RbAlPH (P63mc), +3% biaxial strain in the (0001) plane, other dimensions held / rev-vdW-DF2 / strain energy per atom 13.59 meV per atom / average in-plane stress (tensile positive) 3.113 GPa
AlBP2 (P-4m2, tetragonal), -0.5% biaxial strain parallel to (001) / PET-OMAD-S (machine-learned potential) / strain energy per atom 0.433 meV per atom / average in-plane stress (tensile positive) -0.908 GPa
Ca3Mg2Au2P4 (calcium magnesium gold phosphide) (P-3m1, trigonal), strained +1.2% in shear between [0001] and [1-100] / DFT (PBEsol) / strain energy per atom 0.354 meV per atom / shear component of the stress tensor 0.453 GPa
Zn3S2Te (I-4m2, tetragonal), [001] axis strained uniaxially by -1% / Stillinger-Weber (force field) / strain energy per atom 0.435 meV per atom / uniaxial stress σ (positive in tension) -0.607 GPa